Simulation summary

Crystal & Space group & Functional & Energy separation between the two highest valence bands [eV] \\
\hline
C10H6N2O4S2 & P21/c & r²SCAN+rVV10 & 0.00 \\
BiGaV$_{2}$O$_{8}$ & P$\bar{3}$m1, #164 & r²SCAN & 0.32 \\